Formula, Symmetry, Method, Result
CaCu2O2, "I41/amd, No. 141", MACE-MPA-0 (machine-learned potential), unit cell volume 271.8 Å³; number of atoms in the cell 20; volume per atom 13.59 Å³
ZrGa2Al3, "P-4m2, No. 115", HSE06, unit cell volume 109.0 Å³; number of atoms in the cell 6; volume per atom 18.16 Å³
Zr4HfTaMo2C8, "C2/m, No. 12", PBEsol, unit cell volume 372.8 Å³; number of formula units Z 2; volume per atom 11.65 Å³
Zn2GeS4, I-42m, r2SCAN, unit cell volume (14 atoms) 297.4 Å³; volume per atom 21.24 Å³
InGa2Sb3, "I-4m2, No. 119", PET-OMAD-S (machine-learned potential), unit cell volume (Z = 2) 365.7 Å³; volume per atom 30.48 Å³
Cu2ZrS3, P-3m1, r2SCAN, unit cell volume 222.6 Å³; number of formula units Z 2
Ti2TaSi3, "Pmmm, No. 47", HSE12s, unit cell volume (Z = 1) 87.53 Å³; volume per atom 14.59 Å³
Na2BeSnS4, "I-4, No. 82", HSE06, unit cell volume (16 atoms) 361.9 Å³
GaSiCN, Pmm2, r2SCAN, unit cell volume 42.88 Å³; number of formula units Z 1; volume per atom 10.72 Å³
TaPd6Ag3, "P21/m, No. 11", r2SCAN, unit cell volume (Z = 2) 317.6 Å³
CuAl4, "I4/m, No. 87", EAM (force field), unit cell volume (10 atoms) 143.5 Å³
ZrNbN, "P4/nmm, No. 129", r2SCAN, unit cell volume (Z = 2) 86.76 Å³